Simulation summary

We ran r²SCAN on BaAg2Se2 (No. 139) and found that its mass per unit volume is 6.778 g cm⁻³, its mean nearest-neighbor separation is 2.908 Å, its unit cell dimension a is 4.195 Å, its unit-cell edge length c is 14.23 Å and its mean bond length between the Se site and its 4 nearest neighbours is 2.776 Å.
We ran r²SCAN on SrSmAlO4 (No. 63) and found that its mass per unit volume is 6.43 g cm⁻³ and its E_compound − E_competing phases is 20 meV per atom.
We ran r2SCAN+rVV10 on amorphous Sb34Se66 (remark: a learned potential made the glass) and found that its mass density ρm is 5.155 g cm⁻³ and its per-atom formation energy is -0.138 eV atom⁻¹.
We ran a learned potential on amorphous Al–Si–Sr–O–N (18.9 at.% Al, 15.4 at.% Si, 4.2 at.% Sr, 57.8 at.% O and 3.7 at.% N) and found that its ρ_mass is 2.842 g cm⁻³, its total atomic number density is 74.746 atoms/nm³ and its average cation CN is 4.456.